Computed values

compound, functional, remark, conduction offset (film less substrate) [eV], measured
tetragonal CuInS2(110)/cubic GaP(110) heterojunction, r2SCAN+rVV10, this method missed its lab check, -1.11, -
Pm-3m Ca3BiN(110) on P63/mmc LiNbO2(0001), r2SCAN+rVV10 with HSE06 band edges, -, -0.747, -
"I-42d CuAlSe2(101) on I-42d MgGeP2(101), fit 2", HSE, this method missed its lab check, 0.26, -
trigonal BaMg2Bi2(10-11)/cubic Ca3PN(100) heterojunction, r2SCAN+rVV10 with HSE06 band edges, -, -0.75, -
cubic ZnSe(110)/tetragonal CuInS2(110) heterojunction, HSE, this method missed its lab check, 0.74, -
"cubic GaSb(100)/cubic ZnTe(100) heterojunction, fit 2", r2SCAN+rVV10, this method missed its lab check, -0.85, "the interface of GaSb with ZnTe: conduction band offset = 1.25 eV (ZnTe's edge is the higher, (110) face, crystalline ZnTe on GaSb(110), photoemission)"
cubic ZnTe(110)/cubic InP(110) heterojunction, r2SCAN+rVV10 with HSE06 band edges, this method missed its lab check, 0.94, -
tetragonal CuGaSe2(110)/cubic Si(110) heterojunction, HSE, this method missed its lab check, -0.14, -